At the r2SCAN level, Cu1 Ho1 O8 W2 [P2/c] (remark: 4f moments left out) shows a magnetic moment of 0.00 μB per atom.